{"formula": "Sr2RhZrO6", "sg": "P-1", "xc": "DFT-r2SCAN", "electric field gradient Vzz at Sr [×10²¹ V/m²]": -2.46, "η of the EFG at Sr": 0.46, "absolute value of the nuclear quadrupole coupling constant of strontium [MHz]": 18.1, "highest Sr NQR frequency [MHz]": 2.97, "electric field gradient Vzz at Rh [×10²¹ V/m²]": -1.54, "η of the EFG at Rh": 0.64}
{"formula": "CaInSn2Te4", "sg": "P2/m", "xc": "r2SCAN+rVV10", "E_f [eV atom⁻¹]": -0.67}